DFT results

| Compound | Space group | System | Functional | Result |
|---|---|---|---|---|
| NiTe (nickel(II) telluride) | P63/mmc | at the lattice parameters of PdTe | HSE06 | calculated band gap 0.00 eV |
| In3Pt2 | P-3m1 | - | PBEsol | volume 19.8 Å³ per atom |
| MoNbN2 | Pmm2 | - | PET-OMat-S (machine-learned potential) | lowest optical phonon at the zone centre (negative if imaginary) 188.8 cm⁻¹ |
| TiNbGa2 | Pmmm | -0.75% biaxial strain in the (001) plane | PBE | density of states within about 0.2 eV of the Fermi level 0.520 states/eV per atom; mean Fermi velocity 4.647 10⁵ m/s; energy relative to the unstrained cell 1.264 meV/atom; mean in-plane stress, positive in tension -1.908 GPa |
| BeNaAs | P4/nmm | - | DD-r2SCANH with spin-orbit coupling | excess of the least direct gap over the band gap by DD-r2SCANH 0.05 eV |
| PtNi4Hf | F-43m | - | r2SCAN | density 13.40 g/cm³; cohesive energy 5.63 eV/atom; states at Fermi level 0.63 per eV per atom |
| TaHfGaO6 | P312 | - | r2SCAN+rVV10 | density 8.80 g/cm³; energy above competing phases 118 meV/atom; cohesive energy 6.91 eV/atom |
| AlY2Si2 | Immm | - | r2SCAN, from the optical spectrum | plasma energy of the free electrons 4.06 eV |